Computed values

- orthorhombic Ca2RhNiZn [Imm2], P = 6 GPa: DFT (r2SCAN) distance from Ca to its farthest first-shell neighbor 3.439 Å, volumetric strain -6.861 %